1. TiW2C2 (Immm): DFT (LDA) cell volume V 113.8 Å³, number of formula units Z 2
2. ScP (P63/mmc): OFR2 cell volume V (4 atoms) 76.39 Å³
3. Ge$_2$AsS$_2$ (C2/m): DFT-r2SCAN unit cell volume 498.8 Å³, number of atoms in the cell 20
4. Cu$_9$Mg$_7$Al$_9$Te$_{25}$ (P1): DFT-r2SCAN unit-cell volume 1453 Å³, number of formula units Z 1
5. YZrN$_2$ (C2/m): DFT-r2SCAN unit cell volume (Z = 2) 105.2 Å³
6. LiOsWO$_6$ (P4$_2$nm): DFT-r2SCAN cell volume 195.5 Å³, number of atoms in the cell 18
7. CuAlTe$_2$ (I$\bar{4}$2d): r²SCAN+D4 unit-cell volume 433.0 Å³, number of formula units Z 4
8. rhombohedral perovskite KNbO$_3$: DFT-PBEsol cell volume V (hexagonal axes) 192.5 Å³, number of atoms in the cell 15
9. SiC (Pmma): GFN1-xTB (tight binding) (remark: doubtful: it relaxed to a cell whose proportions differ from the given one's by over 8%) cell volume V 46.25 Å³, number of atoms in the cell 4, volume per atom 11.56 Å³
10. InAlAsP (P3m1): PET-OMat-S (machine-learned potential) conventional cell volume 99.69 Å³, number of atoms in the cell 4
11. ZrAlC2 (P4/mmm): DFT-PBEsol cell volume (4 atoms) 46.02 Å³
12. CaPt$_3$O$_6$ (Cmmm): DFT-r2SCAN conventional cell volume 237.6 Å³, number of atoms in the cell 20, volume per atom 11.88 Å³
13. Fe$_4$Rh$_3$Pd (P4/mmm): DFT-r2SCAN volume of the conventional unit cell (8 atoms) 108.3 Å³, volume per atom 13.54 Å³
14. Au$_9$InSnSb (P4mm): MACE-MPA-0 (machine-learned potential) conventional cell volume 234.7 Å³, number of formula units Z 1
15. InNbO4 (P-4m2): MACE-MPA-0 (machine-learned potential) unit cell volume 69.95 Å³, number of atoms in the cell 6
16. ScRu$_5$Ga$_4$ (P4/mmm): DFT-r2SCAN cell volume V (10 atoms) 140.7 Å³, volume per atom 14.07 Å³
17. TiSn$_3$C$_4$ (P3m1): TM conventional cell volume 121.8 Å³, number of atoms in the cell 8, volume per atom 15.22 Å³
18. Zn2SbN3 (Imm2): r²SCAN+rVV10 unit cell volume (Z = 2) 153.7 Å³
19. Al$_3$GaTiO$_8$ (Cm): DFT-PBEsol cell volume V 273.2 Å³, number of atoms in the cell 26
20. NiSn (P6$_3$/mmc): PET-OMat-S (machine-learned potential) unit cell volume 69.78 Å³, number of formula units Z 2, volume per atom 17.44 Å³
21. MnNi$_7$ (P$\bar{6}$m2): DFT-HSE06 (remark: doubtful) unit cell volume (Z = 1) 91.67 Å³, volume per atom 11.46 Å³
22. Mg$_2$Cd$_3$Se$_5$ (R3m): PET-OMAD-S (machine-learned potential) unit cell volume (hexagonal axes) 820.4 Å³, number of formula units Z 3
23. KLiZrF$_6$ (Cmcm): DFT-r2SCAN unit cell volume 532.8 Å³, number of atoms in the cell 36, volume per atom 14.80 Å³
24. Ag$_7$CuCr$_8$Hf$_8$S$_{32}$ (Fmm2): DFT-r2SCAN volume of the conventional unit cell 4518 Å³, number of atoms in the cell 224
25. LaAlP$_2$O$_6$ (R$\bar{3}$m): MACE-MPA-0 (machine-learned potential) cell volume (hexagonal axes) 354.2 Å³, number of atoms in the cell 30
26. Ge3SSeTe (No. 156): PET-MAD-S 1.6 (machine-learned potential) (remark: doubtful: it relaxed to a cell whose proportions differ from the given one's by over 8%) unit cell volume (Z = 1) 145.2 Å³, volume per atom 24.21 Å³
27. Ti2VAu (Ama2): DFT-HSE06 conventional cell volume (Z = 4) 248.5 Å³
28. Na$_2$Nb$_4$O$_{11}$ (Cmm2): DFT (LDA) cell volume 429.4 Å³, number of formula units Z 2
29. Ag$_2$S$_3$O$_6$ (C2/c): r²SCAN+rVV10 cell volume (44 atoms) 637.1 Å³
30. defect chalcopyrite CdGa$_2$Te$_4$: PBE+D3(BJ) unit cell volume 439.8 Å³, number of atoms in the cell 14
31. Mg$_5$SSe$_4$ (R3m): DFT-PBEsol cell volume V (hexagonal axes) 762.2 Å³, number of formula units Z 3
32. MnS$_2$ (Pa$\bar{3}$): SevenNet-l3i5 (machine-learned potential) cell volume V 167.6 Å³, number of formula units Z 4